Computed values

| Compound | Symmetry | Theory | Result |
|---|---|---|---|
| Na2ThPuSe4 | P2/m | r2SCAN+rVV10 | energy above the convex hull 37 meV atom⁻¹; atomization energy per atom 4.65 eV per atom; electronic DOS g(EF) 0.29 per eV per atom; bare electronic specific heat coefficient γ 5.44 mJ/(mol K²); crystallographic density Dx 6.53 g/cm^3; E_form (SOC) -1.740 eV per atom |
| Co-Ni compound CoNi | Pmmn, #59 | DFT (r2SCAN) | energy above the convex hull 13 meV atom⁻¹; atomization energy per atom 4.70 eV per atom; electronic DOS g(EF) 0.63 per eV per atom; bare electronic specific heat coefficient γ 2.96 mJ/(mol K²); crystallographic density Dx 9.22 g/cm^3 |